Calculated properties

1. Sc2Ru3Ga2 in C2/m: DFT-r2SCAN scandium electric field gradient (V_zz) 2.69 ×10²¹ V/m², EFG asymmetry parameter η at the Sc site 0.71, magnitude of the Sc quadrupole coupling constant 14.3 MHz, highest nuclear quadrupole resonance frequency of scandium 2.90 MHz, gallium electric field gradient (V_zz) -3.85 ×10²¹ V/m², EFG asymmetry parameter η at the Ga site 0.10
2. Gd2TiMoO8 in I-4: DFT-r2SCAN titanium electric field gradient (V_zz) 3.57 ×10²¹ V/m², EFG asymmetry parameter η at the Ti site 0.00, magnitude of the Ti quadrupole coupling constant 21.3 MHz, highest nuclear quadrupole resonance frequency of titanium 4.57 MHz, molybdenum electric field gradient (V_zz) 9.66 ×10²¹ V/m², EFG asymmetry parameter η at the Mo site 0.00